Calculated properties

compound, symmetry, case, theory, result
Y2Ru2Ge2C, C2/m, -, r2SCAN, partial DOS of Y 4d states at EF per eV and Y atom 0.64; partial DOS of Ru 4d states at EF per eV and Ru atom 0.64; partial DOS of Ge 4s states at EF per eV and Ge atom 0.028; partial DOS of Ge 4p states at EF per eV and Ge atom 0.25; partial DOS of C 2p states at EF per eV and C atom 0.17
Ca3LiO6Os, R-3c, 300 K, r2SCAN, lattice thermal conductivity (κl) along [100] 2.7 W/(m·K); lattice thermal conductivity along the b axis 2.7 W/(m·K); κL along c 3.5 W/(m·K)
AsCa2MgP, Cmc21, -, r2SCAN + SOC, "a-axis electrical conductivity per relaxation time σ/τ of the undoped material at 900 K 0.00049 ×10¹⁸ per Ω m s; conductivity-to-relaxation-time ratio (undoped, b direction, 900 K) 0.00012 ×10¹⁸ per Ω m s; σc/τ (undoped, 900 K) 0.00013 ×10¹⁸ per Ω m s"
AgAlS2, Pna21, -, r2SCAN, Pugh's ductility index (B/G) 3.29; longitudinal wave speed cL 5.01 km s⁻¹; transverse sound velocity 2.33 km s⁻¹; Debye velocity 2.62 km s⁻¹; Debye temperature TD 282 K; glass limit of κ_lat 0.70 W/(m·K)
Cl5Cs2In, P4/mmm, -1% uniaxial strain parallel to [100], PBEsol, electron effective mass m* 0.61 mₑ
nickel diselenide, P63mc, -, mTASK, average DOS within approximately ±0.2 eV of the Fermi level 0.379 states/eV per atom
P4Se4Br3Cl, Cm, -, HSE06+D3(BJ), calculated min. direct gap 1.364 eV
CaTe2O5, P21/c, "(100) surface, ending in O over Te", r2SCAN, surface energy γ 0.33 J/m²